{"compound": "ZrTaIr6B2", "space_group": "Fm-3m", "method": "r2SCAN", "unit cell volume [Å³]": 562.8, "number of formula units Z": 4}
{"compound": "Ag3Sn5Bi2", "space_group": "P-3m1", "method": "r2SCAN+rVV10", "unit cell volume [Å³]": 258.6, "number of atoms in the cell": 10}
{"compound": "Sc2CoNiO6", "space_group": "P21/c", "method": "PBEsol", "unit cell volume (20 atoms) [Å³]": 187.0}
{"compound": "LiMnO2", "space_group": "Pmmn", "method": "PBE", "unit cell volume [Å³]": 75.36, "number of formula units Z": 2, "volume per atom [Å³]": 9.420}
{"compound": "Sr2Fe2O5", "space_group": "Ima2", "method": "r2SCAN+U", "unit cell volume (Z = 4) [Å³]": 489.6, "volume per atom [Å³]": 13.60}
{"compound": "Pb5Hg2S6Se", "space_group": "Imm2", "method": "PBEsol", "unit cell volume [Å³]": 905.5, "number of formula units Z": 2}
{"compound": "Pd3CuSn2", "space_group": "P4/mmm", "method": "r2SCAN", "unit cell volume [Å³]": 99.26, "number of formula units Z": 1, "volume per atom [Å³]": 16.54}
{"compound": "Cu3MgCr8Se16", "space_group": "R3m", "method": "r2SCAN", "unit cell volume (hexagonal axes, Z = 3) [Å³]": 1719}
{"compound": "ThAuSi", "space_group": "P-6m2", "method": "PBE", "unit cell volume [Å³]": 67.02, "number of atoms in the cell": 3, "volume per atom [Å³]": 22.34}
{"compound": "Cs2HfBr6", "space_group": "R-3m", "method": "PET-MAD-S 1.6 (machine-learned potential)", "unit cell volume (hexagonal axes) [Å³]": 975.6, "number of formula units Z": 3}
{"compound": "CdAsP", "space_group": "I212121", "method": "r2SCAN", "unit cell volume (Z = 4) [Å³]": 286.5}
{"compound": "2H-WSe2", "space_group": "P63/mmc", "method": "r2SCAN+rVV10", "unit cell volume [Å³]": 124.1, "number of formula units Z": 2, "volume per atom [Å³]": 20.68}
{"compound": "Ti2MnFe3", "space_group": "P63/mmc", "method": "r2SCAN", "unit cell volume [Å³]": 162.2, "number of formula units Z": 2}
{"compound": "C8H8Fe2N8O4S2", "space_group": "P-1", "method": "PET-OMat-S+D3(BJ) (machine-learned potential)", "unit cell volume [Å³]": 411.5, "number of atoms in the cell": 32}
{"compound": "Mg5Pb", "space_group": "R-3m", "method": "r2SCAN", "unit cell volume (hexagonal axes) [Å³]": 1317, "number of atoms in the cell": 54, "volume per atom [Å³]": 24.39}
{"compound": "ZrV2C2", "space_group": "R-3m", "method": "PBEsol", "unit cell volume (hexagonal axes, 15 atoms) [Å³]": 173.3}